ordered In0.5Ga0.5Se (P6_3mc, No. 186) by rVV10 → lowest zone-center optical phonon frequency (negative if imaginary) 17.11 cm⁻¹
cadmium dolomite (MgCdC2O6) by r2SCAN meta-GGA → calculated density 4.14 g cm⁻³, E_coh 5.37 eV atom⁻¹
NiZrGe half-Heusler by DFT (PBEsol) (remark: doubtful) → relative permittivity εr (electronic contribution, averaged over directions) 20.52, average κL at room temperature 19.83 W/(m K), lattice thermal conductivity (κxx + κyy + κzz)/3 at room temperature with one isotope per element 22.84 W/(m K), long-wavelength refractive index n∞ averaged over polarisation directions 4.530
TiMg2C2 (P-3m1, No. 164) by r2SCAN meta-GGA → volume 13.5 A^3/atom
TaTiGe2 (Pmmm, No. 47) by DFT (PBEsol) → volume 15.8 A^3/atom
KBF2O2H2 (Cc, No. 9) by an optimally tuned hybrid → calculated Eg 11.01 eV
In2(CN2)3 (C2/m) by r2SCAN meta-GGA → electron effective mass m* 0.97 mₑ
ordered Mg0.75Hg0.25Pt (P4/mmm, No. 123) by r2SCAN meta-GGA → net magnetization 0.00 μB/atom
half-Heusler LiCdP (F-43m) by DFT (PBEsol) → lowest zone-center optical phonon frequency (negative if imaginary) 212.2 cm⁻¹
PtLi (P-6m2, No. 187) by DFT (PBEsol) → (ρλ)_c 29.21 10⁻¹⁶ Ω m²
Rb3Fe4P4O16 (P1, No. 1) by r2SCAN meta-GGA → calculated Eg 0.00 eV
Pt3Sc2Ge (P6_3/mmc, No. 194) by r2SCAN meta-GGA → net magnetization 0.00 μB/atom